Calculated properties

Q: What does rev-vdW-DF2 give for K substituting for Sr (site 2 of 2) in Sr3ScTa2O9 [P-3m1] (1 in 6) (remark: doubtful: it includes the strain energy of another functional's geometry)?
A: The substitution energy is 0.74 eV.

Q: What does DFT-LDA give for Cl$_3$Cs$_2$Tl [Immm, no. 71] (remark: without LO-TO splitting)?
A: The highest zone-center phonon is 148 cm-1.